According to r²SCAN, Rb$_2$MoO$_3$F$_2$ (space group Pm) has a net magnetic moment of 0.00 μB/atom. According to r²SCAN, Ba2TiSnO6 (space group R-3m) has a net magnetic moment of 0.00 μB/atom.